Simulation summary

Formula	Symmetry	Functional	Remark	Result
K3PdH5	#127	r²SCAN	-	unit cell volume (Z = 2) 312.1 Å³
Ca7As3N2	#65	r²SCAN+rVV10	-	cell volume V 523.9 Å³; number of formula units Z 2; volume per atom 21.83 Å³
ordered Hf0.5Ti1.5Sn	#187	r²SCAN	-	cell volume (6 atoms) 114.9 Å³; volume per atom 19.15 Å³
CuAu-ordered InGaP2	P-4m2	rVV10	-	unit cell volume 95.29 Å³; number of atoms in the cell 4
Pb3SSe2	Immm	r²SCAN	-	conventional cell volume 342.5 Å³; number of formula units Z 2
Cd3Zn3S2Te4	#6	GGA-PBEsol	-	conventional cell volume 332.2 Å³; number of atoms in the cell 12
NbSe2H	#160	r²SCAN+D3(BJ)	-	unit cell volume (hexagonal axes) 201.4 Å³; number of atoms in the cell 12
FeSnSi	#139	HSE	doubtful	unit cell volume 204.0 Å³; number of atoms in the cell 12
Sr2RuO5	#19	r²SCAN	-	volume of the conventional unit cell (Z = 4) 436.5 Å³
Li2BeSnTe4	Pc	r²SCAN+rVV10	-	volume of the conventional unit cell 468.8 Å³; number of atoms in the cell 16
Y2Te2S	#63	r²SCAN+rVV10	-	unit cell volume 566.6 Å³; number of formula units Z 4
MnFe3	#223	r²SCAN	-	cell volume V (8 atoms) 97.68 Å³; volume per atom 12.21 Å³
B2S3-I	-	LDA	-	cell volume V (Z = 8) 733.6 Å³
CdZn2S3	#157	r²SCAN+D3(BJ)	-	conventional cell volume (12 atoms) 252.8 Å³
Cs2Li3MgAs2	P3m1	r²SCAN	-	unit cell volume 259.9 Å³; number of atoms in the cell 8; volume per atom 32.49 Å³
SrPdAlSi2	#119	BEEF-vdW	-	unit cell volume 189.3 Å³; number of formula units Z 2
Zn5SeTe4	#82	LDA	-	unit cell volume 518.9 Å³; number of formula units Z 2
CaInMnF6	#149	SevenNet-l3i5 (machine-learned potential)	doubtful: it relaxed to a cell whose proportions differ from the given one's by over 8%	cell volume V 143.0 Å³; number of atoms in the cell 9
Nb2Rh6B	I4/mmm	r²SCAN	-	cell volume 496.1 Å³; number of atoms in the cell 36
alpha-CF4	C2/c	PET-MAD-S 1.6+D3(BJ) (machine-learned potential)	-	volume of the conventional unit cell (Z = 4) 237.1 Å³; volume per atom 11.85 Å³
WMoS4	#6	optB88-vdW	-	unit cell volume 110.6 Å³; number of formula units Z 1
Hf4InC2Bi	#187	r²SCAN	-	volume of the conventional unit cell 142.3 Å³; number of atoms in the cell 8; volume per atom 17.78 Å³
post-perovskite CaPtO3	-	r²SCAN+D3(BJ)-ATM	-	unit-cell volume 226.8 Å³; number of formula units Z 4; volume per atom 11.34 Å³
LiSrSb	#129	GGA-PBEsol	-	volume of the unit cell (6 atoms) 161.4 Å³
LiSrBi	#194	r²SCAN	-	volume of the unit cell 177.7 Å³; number of atoms in the cell 6; volume per atom 29.62 Å³
epsilon-TaN	#189	r²SCAN	-	volume of the conventional unit cell (6 atoms) 68.14 Å³
layered perovskite Cs3Sb2Br9	-	PBE+D4	-	volume of the conventional unit cell (Z = 1) 534.8 Å³
VBN2	#12	r²SCAN	-	unit cell volume (Z = 2) 79.44 Å³
ThNbN3	Pnma	HSE	-	cell volume V (20 atoms) 258.8 Å³; volume per atom 12.94 Å³
1T-TiS2	-	RPBE	it relaxed far from the starting structure	unit-cell volume (Z = 1) 79.77 Å³
La3CuSn3	#12	r²SCAN	-	cell volume V (28 atoms) 805.8 Å³
PdZnAl4	#141	r²SCAN	-	cell volume V (24 atoms) 411.4 Å³